DFT results

[r²SCAN+rVV10] CuTiSn2S5 in Cmc21: energy above hull = 79 meV/atom, cohesive energy = 4.25 eV/atom, states at Fermi level = 0.15 per eV per atom, unenhanced Sommerfeld coefficient = 3.24 mJ/(mol K²), density = 4.65 g/cm³, formation energy with spin-orbit coupling = -0.757 eV/atom